BeGeAsP (space group I212121) | r²SCAN | stiffness coefficient c11 147 GPa | stiffness coefficient c12 52.7 GPa | stiffness coefficient c13 51.1 GPa | stiffness coefficient c22 147 GPa | stiffness coefficient c23 50.3 GPa | stiffness coefficient c33 151 GPa
Cs2U3H4P6O20 (space group C2/m) | r²SCAN+U | stiffness coefficient c44 8.6 GPa | stiffness coefficient c55 27.7 GPa | stiffness coefficient c66 12.7 GPa | stiffness coefficient c15 -18.7 GPa | stiffness coefficient c25 -3.2 GPa | stiffness coefficient c35 -6.8 GPa
Ca2Ni2Ga (space group Immm) | r²SCAN | stiffness coefficient c44 25.5 GPa | stiffness coefficient c55 23.7 GPa | stiffness coefficient c66 47.3 GPa
platinum ditelluride (space group R-3m) | r²SCAN+rVV10 | stiffness coefficient c11 122 GPa | stiffness coefficient c12 49.6 GPa | stiffness coefficient c13 12.2 GPa | stiffness coefficient c33 40.3 GPa | stiffness coefficient c44 7.9 GPa | stiffness coefficient c14 2.2 GPa
La2RhIrAl4 (space group Amm2) | r²SCAN | stiffness coefficient c11 128 GPa | stiffness coefficient c12 81.8 GPa | stiffness coefficient c13 58.4 GPa | stiffness coefficient c22 175 GPa | stiffness coefficient c23 61.5 GPa | stiffness coefficient c33 86.9 GPa
VAg3SeS3 (space group R3m) | r²SCAN+rVV10 and r²SCAN | stiffness coefficient c11 39.9 GPa | stiffness coefficient c12 20.0 GPa | stiffness coefficient c13 22.4 GPa | stiffness coefficient c33 28.0 GPa | stiffness coefficient c44 13.8 GPa | stiffness coefficient c14 6.4 GPa
Ag2Te4O11 (space group P-1) | r²SCAN | stiffness coefficient c44 28.1 GPa | stiffness coefficient c55 22.8 GPa | stiffness coefficient c66 66.0 GPa | stiffness coefficient c14 -1.4 GPa | stiffness coefficient c15 -8.0 GPa | stiffness coefficient c16 0.2 GPa
intermetallic Ca3PdPt2 (space group Cmmm) | r²SCAN | stiffness coefficient c11 113 GPa | stiffness coefficient c12 43.1 GPa | stiffness coefficient c13 62.5 GPa | stiffness coefficient c22 111 GPa | stiffness coefficient c23 62.6 GPa | stiffness coefficient c33 95.6 GPa
La4P3S (space group Cmmm) | r²SCAN+rVV10 | stiffness coefficient c44 34.8 GPa | stiffness coefficient c55 78.7 GPa | stiffness coefficient c66 34.3 GPa
La2MgAg (space group P4/mmm) | r²SCAN | stiffness coefficient c11 64.1 GPa | stiffness coefficient c12 38.0 GPa | stiffness coefficient c13 33.3 GPa | stiffness coefficient c33 53.7 GPa | stiffness coefficient c44 25.7 GPa | stiffness coefficient c66 34.4 GPa
SnCu2Se2S (space group Cmc2_1) | r²SCAN | stiffness coefficient c44 19.5 GPa | stiffness coefficient c55 21.8 GPa | stiffness coefficient c66 25.1 GPa
barium palladium silicide (BaPd2Si2) (space group Cmcm) | r²SCAN | stiffness coefficient c11 169 GPa | stiffness coefficient c12 56.6 GPa | stiffness coefficient c13 15.5 GPa | stiffness coefficient c22 143 GPa | stiffness coefficient c23 37.1 GPa | stiffness coefficient c33 81.2 GPa
potassium titanium fluoride (KTi2F7) (space group P2/m) | r²SCAN+U | stiffness coefficient c46 -0.3 GPa
potassium hexachlorotantalate(V) (space group C2/c) | r²SCAN+rVV10 | stiffness coefficient c11 35.8 GPa | stiffness coefficient c12 9.8 GPa | stiffness coefficient c13 6.6 GPa | stiffness coefficient c22 25.6 GPa | stiffness coefficient c23 10.7 GPa | stiffness coefficient c33 35.5 GPa
intermetallic Sc4Pt3Zn (space group R-3m) | r²SCAN | stiffness coefficient c11 195 GPa | stiffness coefficient c12 106 GPa | stiffness coefficient c13 92.6 GPa | stiffness coefficient c33 199 GPa | stiffness coefficient c44 22.7 GPa | stiffness coefficient c14 -15.5 GPa
TiFeCoAl (space group F-43m) | r²SCAN | stiffness coefficient c11 405 GPa | stiffness coefficient c12 108 GPa | stiffness coefficient c44 150 GPa